Simulation summary

r2SCAN+rVV10 predicts that C₄H₇InO₅ (Cmcm) has a nearest neighbours (H–O) of 0.96 Å, a nearest neighbours (H–C) of 1.09 Å, a nearest neighbours (C–O) of 1.26 Å and a nearest neighbours (In–O) of 2.10 Å. r2SCAN+rVV10 predicts that KCaZnBr₅ (C2/c) has a nearest neighbours (Zn–Br) of 2.40 Å, a nearest neighbours (Ca–Br) of 2.77 Å and a nearest neighbours (K–Br) of 3.18 Å. DFT (r2SCAN) predicts that Zr₆RuIr₅ (P2/m) has a nearest neighbours (Zr–Ir) of 2.74 Å and a nearest neighbours (Zr–Ru) of 2.85 Å. r2SCAN+rVV10 gives Sr(O₂)Br₂ (C2/m) a nearest neighbours (O–O) of 1.21 Å and a nearest neighbours (Sr–Br) of 3.05 Å.